First-principles data

compound & space group & system & method & remark & formation energy ΔE$_f$ with the Fermi level at the center of the bandgap [eV] \\
\hline
monoclinic C$_{10}$H$_{14}$Cu$_2$I$_2$N$_4$Se$_2$ & P2$_1$/c & iodine monovacancy, in equilibrium with the phases into which the crystal would decompose & r2SCAN+rVV10 with HSE06 band edges & - & 1.81 \\
Aurivillius-phase SrBi$_2$Ta$_2$O$_9$ & Cmc2$_1$ & strontium monovacancy, in the growth that favours it most & r2SCAN with HSE06 band edges & further charges may be stable & 1.13 \\
rhombohedral CdGa$_4$As$_4$Se & R3m & hydrogen interstitial defect, in the growth that favours it most & r2SCAN with HSE06 band edges & - & 1.68 \\
rhombohedral Sn$_3$TeSe$_8$ & R-3m & selenium monovacancy, site 18h at 0.16 0.84 0.08, in the growth that favours it most & r2SCAN+rVV10 with HSE06 band edges & further charges may be stable & 0.98 \\
rhombohedral ordered SrSe$_{0.75}$S$_{0.25}$ & R-3m & chromium on the strontium site, site 6c at 0 0 0.13, in the growth that favours it most & r2SCAN+rVV10 with HSE06 band edges & - & 1.48 \\
wurtzite GaAs & P6$_3$mc & vanadium on the gallium site, in the growth that favours it most & r2SCAN with HSE06 band edges & - & 1.22 \\
monoclinic BiMgVO$_5$ (bismuth magnesium vanadium oxide) & P2$_1$/c & aluminum on the magnesium site, in the growth that favours it most & r2SCAN with HSE06 band edges & further charges may be stable & -0.18 \\
monoclinic Sr$_6$Y$_2$Al$_4$O$_{15}$ (strontium yttrium aluminum oxide) & C2 & strontium on the yttrium site, in the growth that favours it most & r2SCAN with HSE06 band edges & further charges may be stable & 0.01 \\
Cu2CdGeTeS3 & Cm & N on S's site, site 2a at 0.88 0 0.73, in the growth that favours it most & r2SCAN with HSE06 band edges & - & 2.29 \\
tetragonal ordered BeSe$_{0.5}$S$_{0.5}$ & I-42d & nitrogen on the sulfur site, in the growth that favours it most & r2SCAN with HSE06 band edges & further charges may be stable & 0.87 \\
monoclinic Ca$_4$SiN$_4$ & P2$_1$/c & nitrogen on the silicon site, in the growth that favours it most & r2SCAN with HSE06 band edges & - & 4.29 \\
monoclinic Cu$_2$HfSe$_3$ (copper hafnium selenide) & C2/m & iron on the hafnium site, in the growth that favours it most & r2SCAN with HSE06 band edges & further charges may be stable & 0.60 \\